DFT results

crystal, symmetry, functional, remark, result
K6IBr5, C2/m, r2SCAN, -, electronic band gap at the r2SCAN level without SOC 4.88 eV
a-Na16.7O58.3Si25, -, r²SCAN+rVV10, a learned potential made the glass, density d 2.38 g cm⁻³